Computed values

r2SCAN meta-GGA run on half-Heusler ZrPdSn finished: ρ = 8.18 g cm⁻³, E_hull (compound itself excluded from the hull) = -164 meV per atom, E_coh per atom = 5.21 eV per atom [lab value: density 8.32 g/cm³ (AgAsMg type, powder, X-ray density)]
r2SCAN meta-GGA run on monoclinic Co3Ni4Pt2 (space group No. 12) finished: mean atomic volume = 12 Å^3/atom
r2SCAN meta-GGA run on tetragonal Mg5IrAg (space group No. 123) finished: Ag-site Vzz = 8.43 ×10²¹ V/m², ηQ(Ag) = 0.00
r2SCAN meta-GGA run on tetragonal MgTiNi2Bi2 (space group No. 122) finished: me* = 1.10 m_e
r2SCAN meta-GGA run on orthorhombic KTaB2O6 (space group No. 31) finished: c-axis hole effective mass = 1.9 m_e, hole effective mass along the b axis = 2.7 m_e, a-axis hole effective mass = 3.1 m_e
r²SCAN with HSE06's shift run on amorphous 37.9Ga2O3-62.1ZnO (mol%) (remark: a learned potential made the glass) finished: index of refraction at 633 nm = 1.945
r²SCAN+rVV10 run on NaBi2Cl7 (space group P-1) finished: m*_DOS (electrons) = 1.2 m_e, NC (300 K) = 3.3e+19 per cm³, energy separation between the two lowest conduction bands = 0.53 eV, hole effective mass mp* = 3.1 m_e, hole DOS effective mass = 3.9 m_e, effective density of states in the valence band at 300 K = 1.9e+20 per cm³
HISS run on tetragonal Ta2Nb2NiPd (space group No. 99) finished: theoretical Eg = 0.0 eV
HSE06 with spin–orbit coupling run on orthorhombic Y3TaO7 (space group No. 20), p-type carriers finished: thermoelectric power (TEP) at 300 K with doping of 1e+18 per cubic centimetre = 584 μV/K, thermoelectric power (TEP) at 300 K with doping of 1e+19 per cubic centimetre = 386 μV/K, thermoelectric power (TEP) at 300 K with doping of 1e+20 per cubic centimetre = 198 μV/K, thermoelectric power (TEP) at 300 K with doping of 1e+21 per cubic centimetre = 73 μV/K
r2SCAN meta-GGA run on Na3HF2 (space group Immm), +0.8% uniaxial strain along [001] finished: lowest Γ-point phonon frequency excluding acoustic modes (imaginary reported as negative) = 156.7 cm^-1, mean clamped-ion dielectric constant = 2.090, long-wavelength refractive index n∞ averaged over polarisation directions = 1.446
r2SCAN meta-GGA run on tetragonal ScNiAs2 (space group No. 139) finished: density of electronic states at εF = 0.51 per eV per atom
r2SCAN meta-GGA run on orthorhombic Nb2Ni3Ru3 (space group No. 47) finished: incompressibility = 255 GPa
r2SCAN meta-GGA run on tetragonal La3MgPd2 (space group No. 123) finished: first-neighbor distance r(La–Pd) = 3.12 Å, first-neighbor distance r(La–Mg) = 3.51 Å
r2SCAN meta-GGA run on hexagonal Sc2Ni3Ga (space group No. 194) finished: mean atomic volume = 14 Å^3/atom
r²SCAN+rVV10 run on C11H7N (space group P21) finished: splitting of the top two valence bands = 0.00 eV
r2SCAN meta-GGA run on trigonal Sr3Al2HfO8 (space group No. 164) finished: band-gap shift per unit pressure = 35.0 meV/GPa, theoretical slope of Eg versus the natural logarithm of volume = -4.07 eV, theoretical derivative of the smallest direct gap with respect to ln V = -3.78 eV, bulk modulus B = 116 GPa
r²SCAN+rVV10 run on HfSnZrSe5Te (space group Cm) (remark: doubtful: it includes the strain energy of another functional's geometry) finished: formation enthalpy = -1.1 eV per atom
r²SCAN+rVV10 run on NaSnSbTe3 (space group P3m1) finished: Sn 5s electron count per atom (filled states) = 1.9, DOS-weighted average of E − E_VBM over occupied Sn 5s states = -6.01 eV, Sn 5p electron count per atom (filled states) = 2.0, Sb 5s electron count per atom (filled states) = 1.9, DOS-weighted average of E − E_VBM over occupied Sb 5s states = -8.84 eV, Sb 5p electron count per atom (filled states) = 2.7
r2SCAN meta-GGA run on triclinic RbAs2Se4 (space group No. 2) finished: r2SCAN Eg w/o SOC = 1.35 eV
Meep, on r²SCAN run on Fe4Ni15Al (space group P4/mmm) finished: dense-line contrast of the mask = 95.3 %, mask's best-focus shift between two pitches = 7.6 nm
r2SCAN meta-GGA run on tetragonal calcium zirconium oxide (CaZrO3) (space group No. 140) finished: Zr quadrupolar coupling constant CQ (absolute value) = 9.79 MHz, highest pure quadrupole resonance frequency of zirconium = 2.94 MHz
r2SCAN meta-GGA run on monoclinic LiBa2AlO4 (space group No. 11) finished: me* = 0.95 m_e
r2SCAN meta-GGA run on Hf2ZnN (space group P63/mmc) (remark: metallic, and in good metals electrons carry most of the heat) finished: Wiedemann–Franz estimate of the electron thermal conductivity in PBEsol at 300 K = 19 W/mK, K/μ = 1.62, longitudinal wave velocity = 4.90 km s⁻¹, vt = 2.85 km s⁻¹, average sound speed v_avg = 3.16 km s⁻¹, Debye temperature θD = 377 K, glass limit of κ_lat = 0.95 W/mK
r2SCAN meta-GGA run on KZn4Sb3O12 (space group R3) finished: mean Bader effective charge QB of K = 0.87 e, mean Bader effective charge QB of Zn = 1.36 e, mean Bader effective charge QB of Sb = 3.04 e, mean Bader effective charge QB of O = -1.29 e